glassy WO (atomic ratio W:O = 25:75), titanium replacing tungsten, avg. over sites by HSE06 (remark: this method missed its lab check; a learned potential made the glass; only 1 of 6 sites gave a value) => unrelaxed charge transition level from E$_{VBM}$, -1 → 0 in the -1 geometry -0.25 eV, energy separation from the vertical -1 → 0 level up to the conduction band edge 4.10 eV